First-principles data

Crystal, Symmetry, Theory, Result, measured
ZrGeSe3S, Cmc21, r2SCAN+rVV10 shifted to the HSE06 gap, long-wavelength index of refraction 2.96; electronic dielectric constant 8.76; RI at 589 nm 3.44; long-wavelength birefringence 0.250; 589 nm birefringence 0.737; direct absorption onset at α = 1 μm⁻¹ 1.67 eV, -
Cs5(AsO4)F2, Amm2, r2SCAN+rVV10 shifted to the HSE06 gap, long-wavelength index of refraction 1.63; electronic dielectric constant 2.65; RI at 589 nm 1.64; long-wavelength birefringence 0.009; 589 nm birefringence 0.011; Abbe number 54, -
calcium titanium oxide (CaTiO3), Cmcm, r2SCAN shifted to the HSE06 gap, long-wavelength index of refraction 2.23; electronic dielectric constant 4.97; RI at 589 nm 2.32; long-wavelength birefringence 0.009; 589 nm birefringence 0.011; Abbe number 19, "CaTiO3 (Pnma): electronic permittivity = 6 (300 K); CaTiO3 (perovskite, Pnma): refractive index = 2.34 (natural mineral); CaTiO3 (perovskite, orthorhombic, Pnma): size of the birefringence = 0.002 (single crystal, at 589 nm)"
C32H26F10N2O4, P-1, r2SCAN+rVV10 shifted to the HSE06 gap, long-wavelength index of refraction 1.68; electronic dielectric constant 2.83; RI at 589 nm 1.72; long-wavelength birefringence 0.273; 589 nm birefringence 0.304; Abbe number 27, -
cesium vanadium nitride (CsVN2), Fd-3m, r2SCAN shifted to the HSE06 gap, long-wavelength index of refraction 3.30; electronic dielectric constant 10.9; RI at 589 nm 3.15; direct absorption onset at α = 1 μm⁻¹ 1.28 eV; theoretical E_onset − Eg 0.02 eV; direct absorption onset at α = 10 μm⁻¹ 1.51 eV, -
potassium silver thorium sulfide (KAgThS3), Cmcm, r2SCAN+rVV10 shifted to the HSE06 gap, long-wavelength index of refraction 2.32; electronic dielectric constant 5.40; RI at 589 nm 2.45; long-wavelength birefringence 0.187; 589 nm birefringence 0.227; Abbe number 14, -
NaLiTe, Pnma, r2SCAN+rVV10 shifted to the HSE06 gap, long-wavelength index of refraction 2.26; electronic dielectric constant 5.09; RI at 589 nm 2.40; long-wavelength birefringence 0.010; 589 nm birefringence 0.019; Abbe number 11, -
Rb2SiF6, Fm-3m, r2SCAN shifted to the HSE06 gap, long-wavelength index of refraction 1.38; electronic dielectric constant 1.91; RI at 589 nm 1.39; Abbe number 130; direct absorption onset at α = 1 μm⁻¹ 10.23 eV; theoretical E_onset − Eg 0.66 eV, refractive index = 1.3534 (at 589 nm)